Calculated properties

Q: What does r2SCAN+rVV10 give for orthorhombic BaO3Pu (space group Pnma)?
A: The unit cell volume (20 atoms) is 332.8 Å³.

Task: estimate the PET-OMat-S (machine-learned potential) result for monoclinic GeLi4O6Si (space group Cm).
Answer: unit cell volume 253.0 Å³ and number of formula units Z 2

Task: estimate the r2SCAN result for trigonal BaBi2Mg2 (space group P-3m1).
Answer: unit cell volume (5 atoms) 171.2 Å³

Task: estimate the PBE result for monoclinic Hg4SeTe3 (space group Cm).
Answer: unit-cell volume 566.1 Å³ and number of formula units Z 2

Q: What does PET-OMAD-S (machine-learned potential) give for orthorhombic CuHfInSe3 (space group Cmcm)?
A: The unit-cell volume is 528.0 Å³ and the number of formula units Z is 4.

Q: What does HSE06 give for CdHg4SeTe4 (space group Imm2)?
A: The volume of the conventional unit cell is 680.4 Å³ and the number of formula units Z is 2.

Task: estimate the r2SCAN0 result for monoclinic NO28Si7Y8 (space group Cm).
Answer: volume of the conventional unit cell 1113 Å³ and number of formula units Z 2

Q: What does r2SCAN+rVV10 give for orthorhombic CsCuTe4 (space group Pnnm)?
A: The conventional cell volume (24 atoms) is 866.9 Å³ and the volume per atom is 36.12 Å³.

Q: What does LDA give for tetragonal AlBaGa2Si (space group I4mm)?
A: The unit cell volume (10 atoms) is 212.8 Å³.

Task: estimate the PET-OMat-S (machine-learned potential) result for tetragonal BiSbTe (space group P4/nmm).
Answer: volume of the conventional unit cell (Z = 2) 188.2 Å³ and volume per atom 31.36 Å³

Task: estimate the PET-OMat-S (machine-learned potential) result for orthorhombic Hg4S2Se3Zn (space group Imm2).
Answer: cell volume 552.9 Å³ and number of formula units Z 2

Task: estimate the PET-OMat-S+D3(BJ) (machine-learned potential) result for monoclinic Se3Te2 (space group Cc) (remark: doubtful: it relaxed to a cell whose proportions differ from the given one's by over 8%).
Answer: unit cell volume 659.6 Å³ and number of atoms in the cell 20

Q: What does r2SCAN give for ThPu2C2 (space group R-3m)?
A: The unit-cell volume (hexagonal axes, 15 atoms) is 326.2 Å³ and the volume per atom is 21.75 Å³.

Task: estimate the PBEsol result for rhombohedral CdO4Sc2 (space group R3m).
Answer: unit-cell volume (hexagonal axes) 276.0 Å³ and number of formula units Z 3

Q: What does MACE-MPA-0 (machine-learned potential) give for beta-NOTa?
A: The unit-cell volume is 130.4 Å³, the number of atoms in the cell is 12 and the volume per atom is 10.86 Å³.

Task: estimate the r2SCAN+SOC result for TiVMoGa4 (space group I-4m2).
Answer: unit cell volume 212.1 Å³ and number of atoms in the cell 14

Task: estimate the MACE-MPA-0 (machine-learned potential) result for monoclinic HfTi (space group C2).
Answer: conventional cell volume 236.2 Å³ and number of formula units Z 6

Task: estimate the r2SCAN+rVV10 result for orthorhombic AlB3N4 (space group Imm2).
Answer: unit cell volume 157.8 Å³ and number of atoms in the cell 16

Q: What does r2SCAN give for triclinic AlCdGaS2SeTe (space group P1)?
A: The unit-cell volume (7 atoms) is 182.6 Å³.

Task: estimate the r2SCAN+SOC result for PdCu3 (space group I4/mmm).
Answer: unit cell volume 99.12 Å³, number of formula units Z 2 and volume per atom 12.39 Å³

Task: estimate the r2SCAN+U result for monoclinic AlMnO5Zr (space group Cc).
Answer: conventional cell volume (Z = 20) 1642 Å³ and volume per atom 10.26 Å³

Q: What does r2SCAN give for Au?
A: The unit cell volume (4 atoms) is 70.31 Å³ and the volume per atom is 17.58 Å³.

Q: What does r2SCAN+rVV10 give for orthorhombic C3H3IO2 (space group Cmce)?
A: The conventional cell volume (Z = 8) is 939.6 Å³.

Task: estimate the r2SCAN result for triclinic AlBe2O6V (space group P-1).
Answer: unit cell volume 168.6 Å³, number of atoms in the cell 20 and volume per atom 8.430 Å³

Q: What does PBEsol give for orthorhombic Ge2HfSi4Ta2 (space group C222)?
A: The cell volume (Z = 2) is 275.1 Å³ and the volume per atom is 15.29 Å³.

Q: What does r2SCAN+D3 give for triclinic B4Be4Na2O11 (space group P1)?
A: The conventional cell volume (168 atoms) is 1584 Å³ and the volume per atom is 9.430 Å³.

Task: estimate the r2SCAN+rVV10 result for Sc2PtSi (space group Amm2).
Answer: volume of the conventional unit cell 147.3 Å³ and number of atoms in the cell 8

Task: estimate the PBE result for tetragonal Pb4S3SnTe2 (space group I4mm).
Answer: volume of the conventional unit cell (20 atoms) 600.5 Å³ and volume per atom 30.02 Å³

Task: estimate the r2SCAN result for hexagonal OZn (space group P63mc).
Answer: unit cell volume 236.0 Å³ and number of atoms in the cell 20

Task: estimate the r2SCAN result for Ca2Mg3Au9 (space group C222).
Answer: volume of the conventional unit cell 544.9 Å³ and number of atoms in the cell 28

Task: estimate the r2SCAN result for monoclinic Ca5CoGe5La (space group P21/m).
Answer: unit cell volume 607.0 Å³, number of formula units Z 2 and volume per atom 25.29 Å³

Task: estimate the PBEsol result for tetragonal Au3Se4Ta (space group P-42m).
Answer: cell volume V 187.4 Å³ and number of atoms in the cell 8